Computed values

- LiBaYSe₃ in P2₁/m, monoclinic: r²SCAN+rVV10 volume of the unit cell 329.2 Å³, number of formula units Z 2
- CuInCl₄ in I-4, tetragonal: vdW-DF-cx cell volume (Z = 2) 303.8 Å³
- CaIn2P2 in R-3m: r²SCAN+rVV10 volume of the conventional unit cell (hexagonal axes) 368.1 Å³, number of formula units Z 3, volume per atom 24.54 Å³
- MgZnS₂ in R3m, rhombohedral: r²SCAN volume of the conventional unit cell (hexagonal axes) 253.2 Å³, number of formula units Z 3, volume per atom 21.10 Å³
- HfNbGe₄ in F222, orthorhombic: PET-MAD-S 1.6 (machine-learned potential) volume of the unit cell 402.6 Å³, number of formula units Z 4
- MgNiMn₃O₈ in Cm, monoclinic: GGA-PBE unit cell volume 266.5 Å³, number of formula units Z 2
- CaLaFe2O6 in P21/m: r²SCAN+U unit-cell volume (Z = 2) 230.6 Å³
- Y4Au3Li in P4/mmm: r²SCAN cell volume V 190.1 Å³, number of formula units Z 1, volume per atom 23.76 Å³
- SrBe2P2 in I4/mmm: HSE unit cell volume 167.1 Å³, number of atoms in the cell 10
- SbS2 in C2/m: r²SCAN+D3(BJ) unit cell volume (12 atoms) 278.4 Å³, volume per atom 23.20 Å³
- NaLiTaNbO₆ in R3, rhombohedral: GGA-PBEsol unit cell volume (hexagonal axes, 30 atoms) 340.5 Å³
- HfTi₂C₃ in P-3m1, trigonal: WC unit cell volume (Z = 1) 64.78 Å³
- InGaSb2 in P3m1: GGA-PBEsol conventional cell volume 126.3 Å³, number of formula units Z 1
- WIr₂Ni in P4/mmm, tetragonal: LDA unit cell volume 53.27 Å³, number of formula units Z 1, volume per atom 13.32 Å³
- Na in P63/mmc: PET-MAD-S 1.6 (machine-learned potential) volume of the unit cell 75.63 Å³, number of atoms in the cell 2
- Ir5Zn2GeB2 in Pmc21: r²SCAN unit cell volume (Z = 2) 257.8 Å³, volume per atom 12.89 Å³
- TiPd2CuIn2 in P-3m1: HSE unit cell volume (6 atoms) 99.72 Å³
- Rb₂Sn(PO₄)₂ in P-3, trigonal: r²SCAN cell volume (13 atoms) 209.9 Å³
- Mn₂FeInN in P4/mmm, tetragonal: SevenNet-l3i5 (machine-learned potential) cell volume 58.18 Å³, number of atoms in the cell 5
- BeGa2O4 in P21/m: GGA-PBE unit-cell volume (Z = 2) 162.9 Å³
- PtNi2 in I4/mmm: PET-OMat-S (machine-learned potential) volume of the conventional unit cell 75.18 Å³, number of formula units Z 2
- W₂V₃ in Fmmm, orthorhombic: r²SCAN-L volume of the conventional unit cell 290.7 Å³, number of formula units Z 4
- NaLiMn2S4 in Pm: MACE-MPA-0 (machine-learned potential) conventional cell volume (8 atoms) 175.2 Å³, volume per atom 21.90 Å³
- ScSnBr₅ in Immm, orthorhombic: GGA-PBEsol unit cell volume 489.1 Å³, number of atoms in the cell 14
- C₁₄H₁₄N₄Se₄ in P-1, triclinic: rVV10 unit cell volume 418.5 Å³, number of formula units Z 1, volume per atom 11.62 Å³
- Sr2InMnO5F in Pmmm: MACE-MPA-0 (machine-learned potential) (remark: not the ground state) cell volume V 135.3 Å³, number of atoms in the cell 10
- 4H-silicon carbide: PET-OMat-S (machine-learned potential) volume of the conventional unit cell 83.93 Å³, number of formula units Z 4
- baddeleyite-type NbNO: GGA-PBEsol unit cell volume 126.5 Å³, number of formula units Z 4
- Hf₄VC₃S₂ in P-3m1, trigonal: GGA-PBEsol cell volume V (10 atoms) 133.7 Å³
- K2Ta2P3Cl3 in Amm2: WC unit cell volume 442.9 Å³, number of atoms in the cell 20
- Co₅GaC₂ in Immm, orthorhombic: r²SCAN (remark: doubtful: it relaxed to a cell whose proportions differ from the given one's by over 8%) conventional cell volume (16 atoms) 152.3 Å³
- Zr₂BN in I4₁/amd, tetragonal: r²SCAN volume of the unit cell (Z = 4) 212.3 Å³